First-principles data

## NiPdTe [Pnma]
r2SCAN results
density: 9.74 g/cm³
cohesive energy: 3.91 eV/atom
states at Fermi level: 0.49 per eV per atom

## Ti5B4N3 [P-3m1]
r2SCAN results
density: 4.99 g/cm³
energy above competing phases: 30 meV/atom
cohesive energy: 6.71 eV/atom
states at Fermi level: 0.37 per eV per atom

## rock-salt CdTe [Fm-3m]
r2SCAN results
density: 7.08 g/cm³
energy above competing phases: 168 meV/atom
cohesive energy: 2.07 eV/atom
states at Fermi level: 0.42 per eV per atom
experiment: CdTe (F-43m): density = 6 g/cm³ (300 K); CdTe (zincblende, F-43m): cohesive energy = 2.08 eV per atom

## W9H11 [R-3m]
r2SCAN results
density: 16.72 g/cm³
energy above competing phases: 214 meV/atom
cohesive energy: 4.66 eV/atom
states at Fermi level: 0.23 per eV per atom